Computed values

| crystal | space group | case | method | energy of nitrogen adsorption with the revised Perdew–Burke–Ernzerhof (RPBE) functional [eV] |
|---|---|---|---|---|
| zirconium manganese germanide (Zr3Mn4Ge4) | Immm | (121) surface | RPBE | -1.40 |